Q: What does r2SCAN+rVV10 give for Sc2O2Te (P63/mmc)?
A: The volume of the conventional unit cell is 157.1 Å³ and the number of formula units Z is 2.

Task: estimate the MACE-MPA-0 (machine-learned potential) result for the aluminum lutetium tantalum oxide AlLuTa2O8 (P2).
Answer: volume of the conventional unit cell 138.6 Å³ and number of atoms in the cell 12

Q: What does r2SCAN+rVV10 give for the cesium copper gold sulfide Cs2Cu3Au3S4 (P-3m1)?
A: The volume of the conventional unit cell (Z = 1) is 320.9 Å³.

Q: What does r²SCAN give for Ti2SiMoC4 (P3m1)?
A: The volume of the conventional unit cell (16 atoms) is 197.5 Å³.

Task: estimate the WC result for tungsten monophosphide (P-6m2).
Answer: volume of the conventional unit cell (2 atoms) 28.73 Å³

Q: What does r²SCAN give for intermetallic Ba8IrAg2Au (P2/m)?
A: The volume of the conventional unit cell (Z = 1) is 580.3 Å³.

Q: What does MS-B86bl give for Zr4AlAsN2 (P-6m2)?
A: The volume of the conventional unit cell (8 atoms) is 129.4 Å³.

Task: estimate the SevenNet-l3i5 (machine-learned potential) result for intermetallic Fe3Co3Ni (I4mm) (remark: doubtful: it relaxed to a cell whose proportions differ from the given one's by over 8%).
Answer: volume of the conventional unit cell (14 atoms) 159.9 Å³

Q: What does PBEsol give for Ti6PdSn (R-3)?
A: The volume of the conventional unit cell (hexagonal axes, 24 atoms) is 393.4 Å³.

Q: What does GFN1-xTB (tight binding) give for CSi3 (P2/m)?
A: The volume of the conventional unit cell (Z = 2) is 131.2 Å³.

Q: What does LDA give for CsCl-type caesium bromide (Pm-3m)?
A: The volume of the conventional unit cell is 70.85 Å³ and the number of atoms in the cell is 2.

Q: What does r²SCAN give for intermetallic Hf2V3Ga4 (P21/c)?
A: The volume of the conventional unit cell is 291.1 Å³, the number of atoms in the cell is 18 and the volume per atom is 16.17 Å³.

Q: What does MACE-MPA-0 (machine-learned potential) give for AgCuO (P21/m)?
A: The volume of the conventional unit cell is 187.9 Å³ and the number of atoms in the cell is 12.

Task: estimate the r²SCAN result for intermetallic FeCo2Pt3Ni2 (P4mm).
Answer: volume of the conventional unit cell (Z = 1) 102.2 Å³

Q: What does MACE-MPA-0 (machine-learned potential) give for intermetallic TiTaCo3Al3 (R-3m)?
A: The volume of the conventional unit cell (hexagonal axes, 24 atoms) is 325.2 Å³.

Q: What does MACE-MPA-0 (machine-learned potential) give for the lithium bismuth sulfide LiBiS2 (P4/mmm)?
A: The volume of the conventional unit cell (4 atoms) is 87.88 Å³ and the volume per atom is 21.97 Å³.